{"formula": "half-Heusler NiTiSi", "xc": "MACE-MPA-0+D3(BJ) (machine-learned potential)", "cell volume [Å³]": 166.8, "number of formula units Z": 4}
{"formula": "C11H14N4O2", "sg": "P1", "xc": "r²SCAN+rVV10", "cell volume (Z = 2) [Å³]": 553.0}
{"formula": "A15 vanadium-gallium", "xc": "OFR2", "cell volume [Å³]": 106.8, "number of atoms in the cell": 8, "volume per atom [Å³]": 13.35}
{"formula": "orthorhombic SnPdCuAg", "sg": "Pmmm", "xc": "r2SCAN", "cell volume (4 atoms) [Å³]": 64.92}
{"formula": "tetragonal MnK2GeTe4", "sg": "I-42m", "xc": "r²SCAN+rVV10", "cell volume [Å³]": 512.5, "number of atoms in the cell": 16}
{"formula": "hexagonal NbNI", "sg": "P-6m2", "xc": "rev-vdW-DF2", "cell volume (6 atoms) [Å³]": 118.3}
{"formula": "monoclinic AlGaIn2P4", "sg": "Cm", "xc": "PET-OMat-S (machine-learned potential)", "cell volume [Å³]": 375.2, "number of formula units Z": 2}
{"formula": "scheelite lutetium vanadate", "xc": "r2SCAN", "cell volume [Å³]": 271.4, "number of formula units Z": 4}
{"formula": "cubic InFe16Ti4Hf3", "sg": "P-43m", "xc": "r2SCAN", "cell volume (Z = 1) [Å³]": 333.1, "volume per atom [Å³]": 13.88}
{"formula": "orthorhombic TiZrSn2O6", "sg": "Pmm2", "xc": "PBEsol", "cell volume [Å³]": 135.3, "number of formula units Z": 1}
{"formula": "CsRb4I4Cl", "sg": "Immm", "xc": "PET-OMAD-S (machine-learned potential)", "cell volume [Å³]": 936.4, "number of formula units Z": 2}
{"formula": "orthorhombic SnGaCu", "sg": "Fmmm", "xc": "PBEsol", "cell volume (Z = 8) [Å³]": 423.6, "volume per atom [Å³]": 17.65}
{"formula": "hexagonal Ir3Ni", "sg": "P6_3/mmc", "xc": "r2SCAN", "cell volume [Å³]": 108.3, "number of formula units Z": 2}
{"formula": "rhombohedral CrNb2TiN4", "sg": "R3m", "xc": "PBEsol", "cell volume (hexagonal axes, Z = 3) [Å³]": 232.1}
{"formula": "cubic Ru2HfGe", "sg": "Fm-3m", "xc": "r2SCAN", "cell volume (Z = 4) [Å³]": 240.1}
{"formula": "monoclinic HgAg2SiSeTe3", "sg": "Cm", "xc": "r²SCAN+D3(BJ)", "cell volume [Å³]": 469.2, "number of atoms in the cell": 16}
{"formula": "B2 MgTl", "sg": "Pm-3m", "xc": "PBE", "cell volume (Z = 1) [Å³]": 50.05}
{"formula": "K3OCl", "sg": "Pm-3m", "xc": "PBEsol+D3(BJ)", "cell volume [Å³]": 125.6, "number of atoms in the cell": 5}
{"formula": "Al7Sb", "sg": "P-6m2", "xc": "PBEsol", "cell volume (Z = 1) [Å³]": 143.2}
{"formula": "trigonal Pb2K2PSb", "sg": "P3m1", "xc": "PBE", "cell volume (6 atoms) [Å³]": 216.7}
{"formula": "tetragonal Rh2BaP2", "sg": "I4/mmm", "xc": "PET-OMAD-S (machine-learned potential)", "cell volume (Z = 2) [Å³]": 192.1}
{"formula": "Sc3SiN", "sg": "Pm-3m", "xc": "r2SCAN", "cell volume (Z = 1) [Å³]": 81.25}
{"formula": "triclinic InAg5Cl12", "sg": "P-1", "xc": "r²SCAN+rVV10", "cell volume [Å³]": 866.9, "number of atoms in the cell": 36, "volume per atom [Å³]": 24.08}
{"formula": "triclinic TaCdLi3O5", "sg": "P-1", "xc": "r²SCAN+rVV10", "cell volume (20 atoms) [Å³]": 207.2, "volume per atom [Å³]": 10.36}